Calculated properties

DFT-r2SCAN run on Ti6ON5 in C2/m, #12 finished: E_form = -2.08 eV atom⁻¹
SevenNet-0 (machine-learned potential) run on ZrNiGe in Pnma, #62 finished: E_form = -0.81 eV atom⁻¹
DFT-HSE06 run on AgGa3AsPSe2 in Pm, #6, SL with (m, n) = (2, 2) finished: E_form = -0.52 eV atom⁻¹
DFT-r2SCAN run on Pd4Zn3In in R-3m, #166 finished: E_form = -0.56 eV atom⁻¹